Simulation summary

CsMn2GeI8 (C2/m, monoclinic) was studied in r2SCAN+U+rVV10, where its Mn magnetic moment equals 4.46 μB and its Ge magnetic moment equals -0.12 μB.

Within r2SCAN+rVV10 with HSE06 band edges, monoclinic Ta2O5(100) with a rhombohedral MoS2(0001) overlayer is found to have a valence band discontinuity ΔE_v (positive if higher in MoS2) of 2.87 eV and a conduction band discontinuity ΔE_c (positive if higher in MoS2) of -0.40 eV.

Sc5Ni6Al (Immm, orthorhombic) was studied in r²SCAN, where its principal EFG component V_zz at the Al site equals 0.28 ×10²¹ V/m², its Al-site field-gradient asymmetry parameter equals 0.61, its Al quadrupolar coupling constant C_Q (absolute value) equals 0.994 MHz and its position of the highest-frequency peak in the aluminum NQR spectrum equals 0.280 MHz.

Ni2SiP (Pbca, orthorhombic) was studied in r²SCAN, where its ρλ along the worst axis equals 23.6 ×10⁻¹⁶ Ω m².

Cs5AgCl4 (I4/mmm, tetragonal) (uniaxially strained by -1.6% along [001]) was studied in HSE06, where its lowest ω_opt(Γ) (< 0 if imaginary) equals 15.85 cm⁻¹.

Within PBEsol+DMFT, Zr2NiGe (P21/m) is found to have a largest paramagnetic-state d-shell local moment at long times of 0.073 μB, a largest unscreened (instantaneous) d-shell local moment of 1.062 μB and a QP mass enhancement of 1.069.

Within r²SCAN, Mg2Pt3As (R-3m) is found to have a Fermi-level density of states g(E_F) in the presence of SOC of 0.36 per eV per atom.

Within r2SCAN+rVV10 shifted to the HSE06 gap, NaPaBr6 (C2/m) is found to have a static refractive index n(0) of 1.91, an electronic part of the relative permittivity (ε_el) of 3.63, a n(589 nm) of 1.98, a birefringence in the long-wavelength limit of 0.012, a double refraction for 589 nm light of 0.018 and an Abbe number of 15.

Within HSE06+D3, a sheet of BiSb5SeTe8 (Cm, monoclinic) (2 monolayers) is found to have a mean distance to the closest neighbouring atom of 2.960 Å, a z_max − z_min of the atomic positions of 17.82 Å and an average interlayer distance d of 10.37 Å.

Within r²SCAN, V2Co3Pt3 (Pmmm, orthorhombic) (remark: metallic, and in good metals electrons carry most of the heat) is found to have a Pugh's ratio B/G of 1.65, a longitudinal wave speed c_L of 5.15 km/s, a transverse sound velocity of 2.98 km/s, an average sound velocity of 3.31 km/s, a characteristic Debye temperature Θ of 418 K and a lower limit of lattice thermal conductivity of 1.1 W/m·K.

RuCu2Zn8 (C2/m, monoclinic) was studied in r²SCAN, where its ruthenium 4d density of states at the Fermi energy per eV per ruthenium atom equals 0.66, its copper 3d density of states at the Fermi energy per eV per copper atom equals 0.057 and its zinc 3d density of states at the Fermi energy per eV per zinc atom equals 0.007.

NaLaP4O12 (P21/c, monoclinic) was studied in r²SCAN, where its stiffness coefficient c46 equals -2.5 GPa.